Computed values

Crystal & Space group & Case & Functional & Result \\
\hline
Pd3BBi & Pm-3m & - & r2SCAN & DOS(EF) 0.46 per eV per atom \\
Cu2Ba4S5O & C2/m & - & SevenNet-0 (machine-learned potential) & atomic volume 25.9 Å³ per atom \\
Al3ZnCa3 & C2/m & - & r2SCAN & avg. Bader charge (Ca) 1.33 e; avg. Bader charge (Zn) -1.24 e; avg. Bader charge (Al) -0.91 e \\
BaNa2SiS4 & I-42m & - & r2SCAN & bulk modulus 37 GPa \\
SnLa2O5 & Pnma & mobile electrons & r2SCAN+SOC & thermoelectric power at 900 K and a carrier density of 1e+18 cm⁻³ -545 μV K⁻¹; thermoelectric power at 900 K and a carrier density of 1e+19 cm⁻³ -348 μV K⁻¹; thermoelectric power at 900 K and a carrier density of 1e+20 cm⁻³ -165 μV K⁻¹ \\
CoSbTe & P21/c & - & r2SCAN & mean separation ⟨d⟩ between tellurium and its 4 closest neighbors 2.643 angstrom \\
Ge2Sb2Se5 & P-3m1 & (0001)-oriented surface & r2SCAN & E_vac − E_VBM 5.31 eV \\
CaDy14SnS24 & R3 & - & r2SCAN & enthalpy of formation -2.24 eV per atom \\